First-principles data

According to DFT (r2SCAN), ZrNb5C4 (C2/m, No. 12) has a second-order elastic constant C44 of 139 GPa, a second-order elastic constant C55 of 71.7 GPa, a second-order elastic constant C66 of 110 GPa, a second-order elastic constant C15 of -26.4 GPa, a second-order elastic constant C25 of 3.0 GPa and a second-order elastic constant C35 of 18.1 GPa. According to DFT (r2SCAN), Ga2Al2GeO8 (C2/m) has a second-order elastic constant C44 of 94.4 GPa, a second-order elastic constant C55 of 87.1 GPa, a second-order elastic constant C66 of 116 GPa, a second-order elastic constant C15 of -36.8 GPa, a second-order elastic constant C25 of -16.7 GPa and a second-order elastic constant C35 of -21.8 GPa. At the PET-OMAD-S (machine-learned potential) level, Ca2AuP (R3m, No. 160) shows a minimum optical phonon frequency ω_min at the Γ point (imaginary modes negative) of 79.22 cm-1. At the r²SCAN with HSE06 band edges level, Ni on V's site in Bi4V2O11 (P-1) (in the growth that favours it most) shows a defect formation enthalpy with the Fermi energy at midgap of 1.61 eV.